Simulation summary

1. Rh6ZnIn5 in Cmmm: r2SCAN meta-GGA hyperbolic window width 0.00 eV, mean imaginary part of the interband dielectric function from 800 to 2500 nm 20
2. HgAg3PO4 in #3: HSEsol net spin moment 0.0 μB/atom
3. Pd2PuLaAs2O2 in #99: r2SCAN meta-GGA EFG tensor eigenvalue V_zz for La 8.59 ×10²¹ V/m², lanthanum electric field gradient (EFG) asymmetry parameter 0.04, La quadrupolar coupling magnitude 42.8 MHz, highest NQR transition frequency for La 9.16 MHz, EFG tensor eigenvalue V_zz for O -1.48 ×10²¹ V/m², oxygen electric field gradient (EFG) asymmetry parameter 0.70
4. Sn2Al3PdMg3 in #189: r2SCAN meta-GGA Im ε_inter at ħω = 0.5 eV 16, Im ε_inter at ħω = 0.75 eV 13, Im ε_inter at ħω = 1 eV 15, Im ε_inter at ħω = 1.25 eV 35, Im ε_inter at ħω = 1.5 eV 33, Im ε_inter at ħω = 2 eV 35
5. MnTaO5 in Pnma: r2SCAN+U VB1–VB2 splitting in the spin channel of the VBM 0.00 eV
6. PdPtNi2 in P4/mmm, on the lattice of FePtNi2: SevenNet-0 (machine-learned potential) lowest q = 0 optical phonon frequency ν_opt (minus sign if imaginary) 89.30 cm⁻¹
7. SnIn8Mg2 in #123: r2SCAN meta-GGA (remark: metallic, and in good metals electrons carry most of the heat) Pugh's ratio B/G 5.11, longitudinal sound velocity v_L 2.94 km s⁻¹, transverse acoustic velocity 1.16 km s⁻¹, average sound speed v_avg 1.31 km s⁻¹, Debye temperature (Θ_D) 132 K, minimum lattice contribution to the thermal conductivity 0.34 W/(m·K)
8. B2 IrAl in Pm-3m, +0.75% biaxial strain in the (110) plane: HSE06 hybrid DFT V/N 13 Å3/atom
9. C26H22N6 in #2: r2SCAN+rVV10 incompressibility 14 GPa
10. (10-10)-oriented Bi3Th5 surface in #193, top layer Bi, then Th: r2SCAN+rVV10 perpendicular relaxation of the outermost bismuth atoms away from the slab's central plane 0.12 Å
11. OsO2F4 in P61, +1% biaxial strain in the (0001) plane: r2SCAN+rVV10+SOC (remark: doubtful) electron effective mass m* 6.40 m0
12. ordered LaP0.5As0.5 in #166: rMS-RPBEl formation energy -1.6 eV atom⁻¹